DFT results

When electrons in the conduction band of DyTe2Tl in R-3m is calculated with r²SCAN + spin-orbit coupling (remark: The undoped crystal's own electrons and holes change the coefficient by 10 μV/K or more up to 10¹⁸ per cm³ at 600 K and up to 10¹⁹ at 900 K, and the second set's often at heavier doping and lower temperature too. Those values hang on the gap, and on giving electrons and holes the same relaxation time. r2SCAN usually makes a gap too narrow. In the DFT code and without spin-orbit coupling, HSE06 gives these bands a gap of 0.95 eV), the maximum power factor per unit relaxation time (PF/τ) at 300 K is 29 ×10¹⁰ W/(m K² s), the maximum power factor per unit relaxation time (PF/τ) at 600 K is 55 ×10¹⁰ W/(m K² s) and the maximum power factor per unit relaxation time (PF/τ) at 900 K is 74 ×10¹⁰ W/(m K² s).
We ran HSE06 + spin-orbit coupling on p-type conduction in CsNaO3Ti in Cmcm and found that its maximum power factor per unit relaxation time (PF/τ) at 300 K is 22 ×10¹⁰ W/(m K² s), its maximum power factor per unit relaxation time (PF/τ) at 600 K is 37 ×10¹⁰ W/(m K² s) and its maximum power factor per unit relaxation time (PF/τ) at 900 K is 50 ×10¹⁰ W/(m K² s).
We ran r²SCAN + spin-orbit coupling on electrons in the conduction band of C6H4CuN5 in P-1 (remark: The electrons are so heavy that they may hop rather than move in bands, which the calculation assumes) and found that its maximum power factor per unit relaxation time (PF/τ) at 300 K is 5.5 ×10¹⁰ W/(m K² s), its maximum power factor per unit relaxation time (PF/τ) at 600 K is 5.8 ×10¹⁰ W/(m K² s) and its maximum power factor per unit relaxation time (PF/τ) at 900 K is 6.3 ×10¹⁰ W/(m K² s).
We ran HSE06 + spin-orbit coupling on electrons in the conduction band of rocksalt GeTe and found that its (S²σ/τ)_max at T = 300 K subject to abs(S) ≥ 100 μV/K is 35 ×10¹⁰ W/(m K² s).
When p-type conduction in HgIn4P4S in R3m is calculated with HSE06 + spin-orbit coupling, the (S²σ/τ)_max at T = 300 K subject to abs(S) ≥ 100 μV/K is 4.9 ×10¹⁰ W/(m K² s) and the (S²σ/τ)_max at T = 600 K subject to abs(S) ≥ 100 μV/K is 21 ×10¹⁰ W/(m K² s).
When p-type conduction in RuSi2 in Cmce is calculated with r²SCAN + spin-orbit coupling (remark: The undoped crystal's own electrons and holes change the coefficient by 10 μV/K or more up to 10¹⁸ per cm³ at 900 K, and the second set's often at heavier doping and lower temperature too. Those values hang on the gap, and on giving electrons and holes the same relaxation time. HSE06 gives these bands a gap of 1.13 eV), the maximum power factor per unit relaxation time (PF/τ) at 300 K is 12 ×10¹⁰ W/(m K² s), the maximum power factor per unit relaxation time (PF/τ) at 600 K is 27 ×10¹⁰ W/(m K² s) and the maximum power factor per unit relaxation time (PF/τ) at 900 K is 37 ×10¹⁰ W/(m K² s).
When p-type conduction in Cd2SeTe in P-4m2 is calculated with r²SCAN + spin-orbit coupling (remark: The undoped crystal's own electrons and holes change the coefficient by 10 μV/K or more up to 10¹⁸ per cm³ at 900 K, and the second set's often at heavier doping and lower temperature too. Those values hang on the gap, and on giving electrons and holes the same relaxation time. r2SCAN usually makes a gap too narrow. HSE06 gives these bands a gap of 1.11 eV), the maximum power factor per unit relaxation time (PF/τ) at 300 K is 5.8 ×10¹⁰ W/(m K² s), the maximum power factor per unit relaxation time (PF/τ) at 600 K is 18 ×10¹⁰ W/(m K² s) and the maximum power factor per unit relaxation time (PF/τ) at 900 K is 39 ×10¹⁰ W/(m K² s).
We ran HSE06 + spin-orbit coupling on electrons in the conduction band of BaMgSb2Sn in Cmc2_1 and found that its maximum power factor per unit relaxation time (PF/τ) at 300 K is 1.6 ×10¹⁰ W/(m K² s), its maximum power factor per unit relaxation time (PF/τ) at 600 K is 5.4 ×10¹⁰ W/(m K² s) and its maximum power factor per unit relaxation time (PF/τ) at 900 K is 11 ×10¹⁰ W/(m K² s).